DFT results

r²SCAN gives AlBV (space group Cmcm) a saturation magnetisation μ_0M_s of 0.085 T and a spin polarization P at the Fermi energy of -30 %. r²SCAN predicts that Al2SrZn3 (space group P6/mmm) has an intermediate-to-maximum principal plasma frequency ratio of 0.94, a fraction of incident solar radiation absorbed by a flat surface of 31 %, a daylight transmittance at a film thickness of 10 nm of 16 %, a LSPR quality factor −ε′/ε″ (λ = 350 nm) of 1.00, a R(350 nm) of 67 % and a reflectivity difference ΔR between polarisations at λ = 350 nm of 7 points. HISS gives Al3Pd2Y (space group P6/mmm) an average DOS within approximately ±0.2 eV of the Fermi level of 0.353 states/eV per atom, a Hill shear modulus of 75.35 GPa, an isotropic Young's modulus in the Voigt–Reuss–Hill (VRH) scheme of 187.7 GPa, a stiffness matrix element C11 of 205.7 GPa, a stiffness matrix element C12 of 68.04 GPa and a stiffness matrix element C13 of 75.19 GPa. r2SCAN+rVV10 predicts that 72.4Ta2O5·27.6SiO2 glass (remark: a learned potential made the glass) has an average Born effective charge of O of -2.36 e, an average Born effective charge of Si of 4.03 e and an average Born effective charge of Ta of 6.01 e.